Computed values

Within r²SCAN, Mg4PdGa3 in Pmm2 is found to have a plasma frequency of 5.87 eV, a rms Fermi velocity of 9.00 ×10⁵ m/s, a resistivity times mean free path of 14.1 ×10⁻¹⁶ Ω m², a lowest plasma frequency of 3.60 eV, a highest plasma frequency of 7.17 eV and a resistivity times mean free path along best axis of 10.6 ×10⁻¹⁶ Ω m².